Calculated properties

Formula; Space group; Functional; Result
Mg3N2; Ia-3; DFT-r2SCAN; "mean CLTE (1000 K) 11.6 ×10⁻⁶ K⁻¹; mean CLTE (1300 K) 11.7 ×10⁻⁶ K⁻¹"
GeTa₂O₆; Cc, monoclinic; DFT-r2SCAN; "mean CLTE (100 K) 0.9 ×10⁻⁶ K⁻¹; mean CLTE (200 K) 2.4 ×10⁻⁶ K⁻¹; mean CLTE (300 K) 3.4 ×10⁻⁶ K⁻¹; mean CLTE (400 K) 4.0 ×10⁻⁶ K⁻¹; mean CLTE (500 K) 4.3 ×10⁻⁶ K⁻¹; mean CLTE (700 K) 4.7 ×10⁻⁶ K⁻¹"
MnZrP; Pnma, orthorhombic; DFT-r2SCAN; "mean CLTE (100 K) 5.2 ×10⁻⁶ K⁻¹; mean CLTE (200 K) 9.3 ×10⁻⁶ K⁻¹; mean CLTE (300 K) 10.8 ×10⁻⁶ K⁻¹; mean CLTE (400 K) 11.4 ×10⁻⁶ K⁻¹; mean CLTE (500 K) 11.8 ×10⁻⁶ K⁻¹; mean CLTE (700 K) 12.3 ×10⁻⁶ K⁻¹"
3R-calcium disilicide; -; DFT-r2SCAN; "mean CLTE (100 K) 4.2 ×10⁻⁶ K⁻¹; mean CLTE (200 K) 7.8 ×10⁻⁶ K⁻¹; mean CLTE (300 K) 9.1 ×10⁻⁶ K⁻¹; mean CLTE (400 K) 9.6 ×10⁻⁶ K⁻¹; mean CLTE (500 K) 9.9 ×10⁻⁶ K⁻¹; mean CLTE (700 K) 10.1 ×10⁻⁶ K⁻¹"